Simulation summary

Within r2SCAN meta-GGA, LaSeS in P21/c, monoclinic is found to have a magnetic moment of 0.00 μB/formula unit.

Within r2SCAN meta-GGA, CuSi2Sb3 in Cc, monoclinic is found to have a total spin moment per formula unit of 0.00 μB.

Within r2SCAN meta-GGA, Ca5MnO6 in C2/m, monoclinic is found to have a net magnetic moment of 0.00 μB per formula unit.

Within r²SCAN+U+rVV10, Li4Sn3V5O16 in P1, triclinic (remark: the magnetic order is undecided) is found to have a net moment of 9.00 μB/formula unit.